crystal  space group  method  isochoric specific heat at 298 K [J/(g K)]
Sr2Cu3O5  Cmmm  r2SCAN  0.470